DFT results

thallium bismuth chromium selenide Tl3Bi2CrSe6 in C2/m, No. 12 / r2SCAN+rVV10 shifted to the HSE06 gap / refractive index at 589 nm (at 30° from c) 4.60 / refractive index at 589 nm (along b) 4.66 / refractive index at 589 nm (at 47° from a) 4.70
thortveitite-type magnesium pyroarsenate / r2SCAN shifted to the HSE06 gap / refractive index at 589 nm (nearly perpendicular to the bc plane) 1.71 / refractive index at 589 nm (along b) 1.72 / refractive index at 589 nm (at 8° from c) 1.73
Zn2NI in Pnma, No. 62 / r2SCAN shifted to the HSE06 gap / refractive index at 589 nm (along a) 2.45 / refractive index at 589 nm (along b) 2.51 / refractive index at 589 nm (along c) 2.50